VLiSiO5 [No. 11]
functional: r²SCAN
volumetric mass density: 3.06 g/cm^3
formation energy with respect to competing phases: 46 meV/atom
cohesive energy per atom: 5.81 eV/atom